DFT results

We ran r²SCAN0 on AlSb (F-43m, #216) and found that its ΘD is 309 K. When AlSb (F-43m) is measured, the Debye temperature is 292 K. When Rh (Fm-3m) is calculated with PBE0, the ΘD is 524 K. Experiment gives Rh (Fm-3m) a Debye temperature of 480 K (0 K). When B1 LiH is calculated with HSEsol, the ΘD is 1213 K. Measurements on it find a Debye temperature of 936 K (0 to 298 K, calorimetric, average over temperature range). When YAB (YAl3(BO3)4) is calculated with r²SCANh, the ΘD is 799 K. In the lab, it shows a Debye temperature of 820 K (calorimetric, approximate, from specific heat at 1.5-25 K).